Calculated properties

We ran r2SCAN on triclinic As1 H1 O4 Tl2 [No. 1] and found that its unit cell volume is 141.8 Å³ and its number of formula units Z is 1.

When Na2Cu3O4 [Immm] is calculated with r2SCAN, the unit-cell volume is 197.8 Å³ and the number of formula units Z is 2.

When orthorhombic yttrium tantalum niobium germanide Y2TaNb3Ge4 [No. 21] is calculated with PBEsol, the cell volume is 380.1 Å³ and the number of formula units Z is 2.

We ran SCAN on tetragonal Cd-Co-Al compound CdCo3Al2 [No. 123] and found that its volume of the unit cell (6 atoms) is 73.42 Å³.